DFT results

Within SevenNet-l3i5 (machine-learned potential), Zr4AlN3 [P6_3/mmc] is found to have a unit cell volume of 231.8 Å³ and a number of formula units Z of 2.
Within DFT (r2SCAN), NaMgCl3 [Pnma] is found to have a unit cell volume (Z = 4) of 428.4 Å³.